crystal, method, remark, result
body-centered tetragonal In(110)/B2 HoMg(100) junction, r2SCAN+rVV10, -, separation work 2.35 J m⁻²; shortest interfacial contact distance 3.04 Å; contact potential Vc 1.05 eV
rock-salt MgO(100)/half-Heusler NbFeSb(100) junction, r2SCAN+rVV10, -, separation work 1.13 J m⁻²; shortest interfacial contact distance 1.92 Å; dipole-induced potential shift at the interface -0.854 eV
hexagonal MgB₂(101̄1)/zinc-blende ZnTe(110) junction, r2SCAN+rVV10, this method failed a lab check: work of separation, separation work 0.99 J m⁻²
cubic Mo₃Ge(100)/orthorhombic RuSb₂(101) junction, r2SCAN+rVV10, this method failed a lab check: work of separation, separation work 3.40 J m⁻²
Fm-3m Rh2P(110) on Pm-3m ScRh3(110), r2SCAN+rVV10, -, separation work 4.18 J m⁻²; shortest interfacial contact distance 2.29 Å; contact potential Vc 0.43 eV
orthorhombic Ca₃GeO(001)/cubic CdF₂(110) junction, r2SCAN+rVV10, -, separation work 2.38 J m⁻²; shortest interfacial contact distance 2.16 Å
P63/mcm Sc5Ge3(0001) on P63/mmc Ru(0001), r2SCAN+rVV10, -, separation work 3.70 J m⁻²; shortest interfacial contact distance 2.46 Å; contact potential Vc -0.908 eV
Nb(110)/MoSi₂(101) stack, r2SCAN+rVV10, this method failed its lab check, ideal work of separation (W_sep) 4.14 J m⁻²; work of adhesion (lesser of the work of separation and twice the metal surface energy) 4.14 J m⁻²; wetting angle 48 degrees
SiO₂(001) [P4₁2₁2]/orthorhombic K₂S₃(010) junction, r2SCAN+rVV10, -, separation work 0.66 J m⁻²; shortest interfacial contact distance 2.15 Å; dipole-induced potential shift at the interface 0.19 eV
I4/mmm Sr2TiO4(001) on I-4 ZnGa2Se4(100), r2SCAN+rVV10, -, separation work 0.32 J m⁻²; shortest interfacial contact distance 2.97 Å; dipole-induced potential shift at the interface -0.73 eV
fcc Co(111)/tetragonal TiAlN₂(001) [rock salt (100)] junction, r2SCAN+rVV10, -, separation work 3.23 J m⁻²; shortest interfacial contact distance 2.06 Å; contact potential Vc 3.63 eV
hexagonal WB₂(101̄2)/tetragonal Ba₂SnO₄(001) junction, r2SCAN+rVV10, this method failed a lab check: work of separation, separation work 1.34 J m⁻²
cubic La₂O₃(110)/cubic Si(110) junction, r2SCAN+rVV10, -, separation work 1.95 J m⁻²; shortest interfacial contact distance 1.70 Å; dipole-induced potential shift at the interface -3.75 eV
orthorhombic Cu₂SnTe₃(121)/trigonal La₂O₃(011̄1) junction, r2SCAN+rVV10, this method failed a lab check: work of separation, separation work 0.64 J m⁻²
trigonal MgO₂H₂(0001)/cubic GaSb(111)A junction, r2SCAN+rVV10, -, separation work 0.287 J m⁻²; shortest interfacial contact distance 2.73 Å; dipole-induced potential shift at the interface -0.478 eV
bcc Na(110)/hexagonal TiSe(101̄0) junction, r2SCAN+rVV10, -, separation work 0.686 J m⁻²; shortest interfacial contact distance 2.86 Å; contact potential Vc -1.03 eV
hexagonal NiSb(0001)/trigonal La₂O₃(0001) junction, r2SCAN+rVV10, this method failed a lab check: work of separation, separation work 2.18 J m⁻²
Pm-3m TbMg(110) on I-42d ZnSiAs2(110), r2SCAN+rVV10, this method failed a lab check: work of separation, separation work 2.31 J m⁻²
Pnma LaScO3(001) on Fm-3m PbS(110), r2SCAN+rVV10, -, separation work 1.08 J m⁻²; shortest interfacial contact distance 2.29 Å; dipole-induced potential shift at the interface -0.43 eV
I4/m Zr5Te4(110) on P42/mmc PtS(110), r2SCAN+rVV10, this method failed a lab check: work of separation, separation work 1.72 J m⁻²
Fd-3m Si(110) on I-42d ZnGeAs2(110), r2SCAN+rVV10, -, separation work 2.42 J m⁻²; shortest interfacial contact distance 2.36 Å; dipole-induced energy shift at the interface 0.19 eV
trigonal ZrTe₂(0001)/tetragonal BaTiO₃(100) junction, r2SCAN+rVV10, this method failed a lab check: work of separation, separation work 0.42 J m⁻²
"Fm-3m MgO(100) on Fm-3m BaS(100), fit 2", r2SCAN+rVV10, -, separation work 0.470 J m⁻²; shortest interfacial contact distance 2.68 Å; dipole-induced potential shift at the interface 0.117 eV
Fm-3m Ag(111) on P-3m1 Ho2O2Se(0001), r2SCAN+rVV10, this method failed a lab check: work of separation, separation work 0.776 J m⁻²
cubic Pd₃Sn(100)/monoclinic As₂Te₃(100) junction, r2SCAN+rVV10, this method failed a lab check: work of separation, separation work 1.98 J m⁻²
cubic Laves phase ZrW₂(100)/tetragonal HfO₂(100) junction, r2SCAN+rVV10, this method failed a lab check: work of separation, separation work 2.68 J m⁻²
cubic CuBr(110)/tetragonal CuInS₂(110) junction, r2SCAN+rVV10, -, separation work 0.80 J m⁻²; shortest interfacial contact distance 2.17 Å
α-Pt₂Si(101)/hexagonal Co(101̄0) junction, r2SCAN+rVV10, -, separation work 3.19 J m⁻²; shortest interfacial contact distance 2.49 Å; contact potential Vc 0.40 eV
"P63/mmc Pt2B(0001) on I4/mcm CoSn2(110), fit 4", r2SCAN+rVV10, -, separation work 2.95 J m⁻²; shortest interfacial contact distance 2.68 Å; contact potential Vc 0.863 eV
Cu(001)/WSi₂(110) stack, r2SCAN+rVV10, -, ideal work of separation (W_sep) 3.36 J m⁻²; work of adhesion (lesser of the work of separation and twice the metal surface energy) 3.36 J m⁻²; wetting angle 49 degrees; equilibrium interfacial distance d0 2.00 Å
Cmcm SrSn(001) on R3m Ga3PO7(11-20), r2SCAN+rVV10, this method failed a lab check: work of separation, separation work 2.10 J m⁻²
Pm-3m RuAl(100) on C2/m Y2Si2O7(010), r2SCAN+rVV10, this method failed a lab check: work of separation, separation work 1.72 J m⁻²